## (01-12)-oriented Co2Sn3Te3 surface (space group R-3, #148), Te-terminated, with Sn3Te2 beneath
r²SCAN results
electron work function: 4.54 eV

## Ca3Ga4Ge2 (space group C2/m), (201) surface, ending in 3 Ca over Ga
r²SCAN results
electron work function: 3.24 eV

## HfRhCuSn (space group F-43m), (110) surface, ending in HfRhCuSn over HfRhCuSn
r²SCAN results
electron work function: 4.35 eV

## (101)-oriented In2SnSe surface (space group I-42d, #122), In-terminated, with Se, In and Se beneath
r2SCAN+rVV10 results
electron work function: 3.74 eV

## (100)-oriented TiAu4 surface (space group I4/m, #87), 12.9 Å thick layer
HSE06 results
electron work function: 5.02 eV

## PtPb2 (space group I4/mcm), (310) surface
r²SCAN results
electron work function: 3.96 eV

## (110)-oriented Ti3InN surface (space group Cmmm, #65), Ti-terminated, with Ti and InN beneath
r²SCAN results
electron work function: 3.85 eV

## NaGeTe2 (space group P2/m), (001) surface
r²SCAN results
electron work function: 3.41 eV

## (110)-oriented Ca5P3 surface (space group Cmcm, #63)
r2SCAN+rVV10 results
electron work function: 2.13 eV

## BiSb3Te6 (space group Imm2), (100) surface, 6.5 Å film
HSE06 results
electron work function: 4.63 eV

## (111)-oriented MnCu3 surface (space group Pm-3m, #221)
r²SCAN results
electron work function: 4.57 eV

## (11-20)-oriented Ni4Al3Ge surface (space group R3, #146), terminated by a half layer of Al, with NiAl beneath
r²SCAN results
electron work function: 4.54 eV

## (311)-oriented TaV2 Laves phase surface (space group Fd-3m, #227)
r2SCAN+rVV10 results
electron work function: 4.15 eV

## Ni5GaSe2, neutral missing selenium atom in a sheet, 32-atom supercell
SCAN+rVV10 results
remark: doubtful
electron work function: 5.08 eV

## (101)-oriented Nb8Au surface (space group I4/mmm, #139), 9.5 Å thick layer
GGA-PBEsol results
electron work function: 3.73 eV

## (001)-oriented BaCu9Ge4 surface (space group I4/mcm, #140), terminated by a half layer of Ba, with 2 Cu beneath
r²SCAN results
electron work function: 2.91 eV

## CoCuO3 (space group R-3), (11-20) surface, 9.7 Å film
GGA-PBEsol results
remark: doubtful
electron work function: 6.01 eV

## (10-10)-oriented Sc2BiSe surface (space group R-3m, #166), 6.9 Å thick layer
vdW-DF3-opt1 results
electron work function: 4.16 eV

## (110)-oriented Fe2MnSi surface (space group Fm-3m, #225)
r²SCAN results
electron work function: 4.71 eV

## (001)-oriented L10 PdZn surface, Pd-terminated, with Zn beneath
r²SCAN results
electron work function: 4.79 eV

## MgIr3Si7 (space group R-3c), (10-11) surface, ending in half a plane of IrSi over Si, Si, IrSi and Mg
r²SCAN results
electron work function: 4.57 eV

## (111)-oriented In5Bi3 surface (space group I4/mcm, #140)
r2SCAN+rVV10 results
electron work function: 4.16 eV

## (110)-oriented CaRu2Al10 surface (space group Cmcm, #63), terminated by a half layer of Al, with 2 Al beneath
r²SCAN results
electron work function: 3.90 eV

## (01-12)-oriented SrGa3(BO3)4 surface (space group R32, #155), terminated by a half layer of O, with GaB, a half layer of O and O beneath
r²SCAN results
electron work function: 6.59 eV